| Compound | Space group | Case | Theory | Mode-averaged relative phonon linewidth ⟨Γ/ω⟩ (MLFF + BTE, 300 K) [%] |
|---|---|---|---|---|
| TlCu₃O₂ | P3̄m1 | temperature: 300 | Boltzmann equation in PET-MAD, on a structure that the potential relaxed and DFT didn't | 13.49 |